First-principles data

formula	space group	theory	lanthanum electric field gradient (V_zz) [×10²¹ V/m²]	asymmetry parameter η of the La EFG tensor	absolute value of eQV_zz/h at the lanthanum nucleus [MHz]	highest nuclear quadrupole resonance frequency of lanthanum [MHz]
LaRh₂Sn₄	Pnma	r2SCAN	5.44	0.42	27.1	5.70